TaAgTeO6 (P-31c, trigonal) was studied in r2SCAN, where its Te 5p PDOS per atom integrated over occupied states equals 1.2, its mean energy of the filled tellurium 5p states measured from the valence band edge equals -6.83 eV, its O 2p PDOS per atom integrated over occupied states equals 4.9 and its mean energy of the filled oxygen 2p states measured from the valence band edge equals -3.89 eV.

Within r2SCAN, Zn3Cu8Y3 (Immm, orthorhombic) is found to have a color coordinate L* of 84, a CIELAB a* of 1, a CIELAB b* of 7 and a CIELAB chroma C* of 7.

Within r2SCAN, L12 AuAg3 is found to have a formation energy from the elements of -0.06 eV per atom.

Within revTPSS, InPS3Se (P1, triclinic) is found to have a m_h* (harmonic average over directions) of 0.806 m₀.

Within rev-vdW-DF2, farringtonite magnesium phosphate is found to have a formation energy from the elements of -2.75 eV per atom. In the lab, Mg3(PO4)2 (P21/c) shows a formation enthalpy of -3780.7 kJ/mol, or -3.0141 eV/atom (farringtonite, 298 K).

Rh2NbCa (P4/mmm, tetragonal) was studied in r2SCAN, where its shear modulus μ equals 44.1 GPa, its Young's modulus equals 117 GPa, its transverse contraction ratio equals 0.33, its mass density equals 7.65 g/cm³, its modulus of hydrostatic compression equals 114 GPa and its A^U equals 0.22.

Within r2SCAN, Zn3NiSr4 (Pmm2, orthorhombic) is found to have a bulk modulus B of 27 GPa.

Free holes in half-Heusler RhTiSb was studied in r2SCAN with spin–orbit coupling (remark: The undoped crystal's own electrons and holes change the coefficient by 10 μV/K or more up to 10¹⁹ per cm³ at 900 K, and the second set's often at heavier doping and lower temperature too. Those values hang on the gap, and on giving electrons and holes the same relaxation time), where its maximum power factor divided by relaxation time at 300 K with a Seebeck coefficient magnitude of at least 100 μV/K equals 14 ×10¹⁰ W/(m K² s).

MgCoMn2 (F-43m, cubic) was studied in MACE-MPA-0 (machine-learned potential) (remark: not the ground state), where its minimum optical phonon frequency ω_min at the Γ point (imaginary modes negative) equals 149.3 cm⁻¹.

Conduction electrons in TbBa2SbO6 (Fm-3m, cubic) was studied in HSE06, where its maximum power factor divided by relaxation time at 300 K with a Seebeck coefficient magnitude of at least 100 μV/K equals 2.5 ×10¹⁰ W/(m K² s) and its maximum power factor divided by relaxation time at 600 K with a Seebeck coefficient magnitude of at least 100 μV/K equals 8.0 ×10¹⁰ W/(m K² s).

Within r2SCAN, the (11-24) surface of ScNb3O6 (P6322) is found to have a γ_surf of 1.89 J/m2.

Tl3LaB4O12 (R32, rhombohedral) was studied in r2SCAN, where its density of states effective mass for electrons equals 0.58 m₀, its conduction band effective density of states N_c at 300 K equals 1.1e+19 per cm³, its energy separation to the next conduction band equals 1.51 eV, its m_h* equals 2.9 m₀, its effective hole mass for density of states calculations equals 3.3 m₀ and its 300 K effective density of valence-band states N_V equals 1.5e+20 per cm³.

Within r2SCAN+rVV10, CoAl2O4 (110) [Fd-3m] on top of ZnSe (110) [F-43m] is found to have a work of separation W_sep of 1.07 J/m2, a minimum atom–atom distance between film and substrate of 1.95 Å and an interfacial dipole of -0.150 eV.

Sn4Ag2La3 (C2/m, monoclinic) was studied in r2SCAN, where its real permittivity ε′ at 633 nm equals 1.8 and its imaginary permittivity ε″ at 633 nm equals 19.

Neutral W on the Nb site (site 3 of 3) in a sheet of WNb3Se8 (36-atom supercell) was studied in PBEsol, where its vacuum work function equals 5.49 eV.

Within r2SCAN with spin–orbit coupling, KC6O3NH2Cl2 (P-1, triclinic) is found to have an undoped Seebeck coefficient α at 900 K (scattering rate ∝ DOS) of 852 μV/K.